compound & space group & system & functional & remark & result & expt. \\
\hline
RaMg$_{2}$Bi$_{2}$ & No. 164 & - & r2SCAN+rVV10 & - & ρ$_{calc}$ 6.54 g/cc; energy above the convex hull of competing phases -96 meV atom⁻¹; atomization energy per atom 2.82 eV atom⁻¹ & - \\
GeC (germanium carbide) & No. 166 & - & HSEsol & - & calculated VBM–CBM gap 1.07 eV & - \\
B$_{3}$N$_{2}$As & No. 119 & - & r²SCAN & - & formation energy per atom -0.28 eV atom⁻¹ & - \\
LiVO$_{2}$F$_{2}$ & No. 14 & - & r2SCAN+U & - & oxidation potential vs. Li metal 4.44 V; cathodic limit vs. Li 3.96 V; Li capacity of the first oxidation step 105 mAh/g; gravimetric lithium storage capacity in the initial reduction step 63 mAh/g & - \\
rocksalt magnesium selenide & No. 225 & - & GGA-PBEsol & - & unit-cell parameter a 5.448 Å; ρ$_{calc}$ 4.243 g/cc; mean nearest-neighbour (NN) spacing 2.724 Å & a = 5.46 Å (rock salt, 300 K, X-ray diffraction), density = 4.2 g/cm³ (rock salt) \\
PuCl$_{4}$ (plutonium tetrachloride) & No. 141 & - & r2SCAN+rVV10 & - & calculated VBM–CBM gap 0.51 eV & - \\
Re$_{3}$Se$_{2}$Br$_{5}$ & No. 146 & - & HSE & - & calculated direct gap E$_{g}$^dir 2.67 eV & - \\
In$_{2}$CrAsTe$_{3}$ & No. 160 & - & r²SCAN & the magnetic order is undecided & magnetic moment per atom 0.00 μB per atom & - \\
Cd$_{2}$SeS & No. 115 & - & PBE+D4 & - & bulk modulus B$_{0}$ 53 GPa & - \\
Ru2Ir7C & R3m & - & r²SCAN & - & ρ$_{calc}$ 19.56 g/cc; energy above the convex hull of competing phases 120 meV atom⁻¹; atomization energy per atom 6.92 eV atom⁻¹; total DOS at the Fermi energy 0.80 per eV per atom & - \\
rutile osmium dioxide & - & biaxially strained by -4.5% in the (110) plane & GGA-PBEsol & - & unit-cell parameter a 4.416 Å; cell length c 3.038 Å; ρ$_{calc}$ 12.49 g/cc; mean nearest-neighbour (NN) spacing 1.898 Å; shortest bond length from Os to its first coordination sphere 1.854 Å; longest Os–neighbour distance in the first coordination sphere 1.983 Å & unstrained OsO2 (P42/mnm): density = 11.37 g/cm³ (294.55 K, brown form); unstrained OsO2 (tetragonal, P42/mnm): a = 4.51, c = 3.19 Å \\
Li$_{3}$PS$_{4}$ (lithium thiophosphate) & No. 31 & - & r²SCAN & - & bulk modulus B$_{0}$ 34 GPa & - \\
TiTaAl2 & P4/mmm & - & GGA-PBEsol & - & bulk modulus B$_{0}$ 142 GPa & - \\
Sm$_{2}$Mg$_{5}$Ni$_{2}$Cd & No. 83 & - & r²SCAN & 4f moments left out & magnetic moment per atom 0.00 μB per atom & - \\
ScBrF2 & P4/mmm & - & HSE & - & calculated direct gap E$_{g}$^dir 4.47 eV & - \\
BaCdTe2 & I4/mcm & temperature: 300, carriers: electrons, doping: 19 & r²SCAN & - & μ$_{e}$ (AMSET, 300 K, second-best axis) 25 cm² V⁻¹ s⁻¹; electron conductivity σ$_{n}$ at room temperature (10¹⁹ electrons/cm³, AMSET) 167 S/cm; electron deformation potential 1.6 eV & - \\
Pb$_{6}$Te$_{5}$I$_{2}$ & No. 12 & - & GGA-PBEsol & - & formation energy per atom -0.41 eV atom⁻¹ & - \\
KCo2Sb2 & I4/mmm & - & r²SCAN & - & ρ$_{calc}$ 5.96 g/cc; atomization energy per atom 3.10 eV atom⁻¹ & - \\
KN$_{3}$ (potassium azide) & No. 166 & - & SevenNet-l3i5 (machine-learned potential) & - & formation energy per atom -0.22 eV atom⁻¹ & KN3 (I4/mcm): formation enthalpy = -0.33 kcal/mol, or -0.00358 eV/atom \\
IrSb$_{2}$ & No. 14 & - & r2SCAN+rVV10 & - & ρ$_{calc}$ 10.90 g/cc; energy above the convex hull of competing phases -87 meV atom⁻¹; atomization energy per atom 4.83 eV atom⁻¹ & density = 11.17 g/cm³ (arsenopyrite, 298 K) \\
Zr$_{2}$RuC & No. 194 & - & AM05 & doubtful: it includes the strain energy of another functional's geometry & formation energy per atom -0.48 eV atom⁻¹ & - \\
Mg$_{3}$V$_{2}$O$_{5}$ & No. 3 & - & r2SCAN+U & - & site magnetic moment (max.) 2.19 μB; magnetization 0.00 T; energy of the lowest non-ferromagnetic order relative to the ferromagnetic state -217 meV per magnetic atom & - \\
AuAg$_{9}$In$_{2}$ & No. 123 & - & WC & doubtful & electronic DOS in a window of about ±0.4 eV centered on the Fermi energy 0.262 states/eV per atom & - \\
CsCl-type thorium monotelluride & - & - & r²SCAN & - & energy above the convex hull of competing phases -58 meV atom⁻¹; total DOS at the Fermi energy 0.43 per eV per atom & - \\
CaBeGe & P-6m2 & - & isotropic Eliashberg theory in PBEsol & - & superconducting critical temperature T$_{c}$ from the isotropic Eliashberg equations 0.4 K & - \\
Ga3P2As & P3m1 & - & GGA-PBEsol & - & m$_{e}$* 0.09 mₑ & - \\
ZnIn$_{4}$P$_{4}$S & No. 160 & - & HSE & - & calculated VBM–CBM gap 1.37 eV & - \\
AlBN$_{2}$ & No. 115 & shear strain of +1.5% between the [001] and [100] directions & r²SCAN & - & mean nearest-neighbour (NN) spacing 1.707 Å; shortest bond length from Al to its first coordination sphere 1.825 Å; longest Al–neighbour distance in the first coordination sphere 1.841 Å & - \\
Mg2Ni3O8 & C2/m & - & r2SCAN+U & - & calculated direct gap E$_{g}$^dir 1.50 eV & - \\
B$_{3}$N$_{2}$P & No. 119 & - & PBEsol on HSE06 bands with spin–orbit coupling & - & electron mobility (directional average, 300 K) 492.7 cm² V⁻¹ s⁻¹; 300 K electron mobility parallel to the basal plane 448.8 cm² V⁻¹ s⁻¹; mobility of electrons parallel to the c axis at room temperature 580.4 cm² V⁻¹ s⁻¹; direction-averaged hole drift mobility at room temperature 116.1 cm² V⁻¹ s⁻¹; hole mobility within the (001) plane at room temperature 155.2 cm² V⁻¹ s⁻¹ & - \\
MgCdTe$_{2}$ & No. 160 & interstitial hydrogen & r2SCAN, against HSE06's band edges & - & position of the defect's donor level below E$_{CBM}$ 1.01 eV; acceptor level of interstitial hydrogen above the valence-band maximum 1.15 eV; deepest defect transition level, from the nearer of the VBM and CBM 1.01 eV & - \\
KAg3S2 & C2/m & - & r2SCAN+rVV10 & - & shear modulus of elasticity 14 GPa; Young's modulus 39 GPa & - \\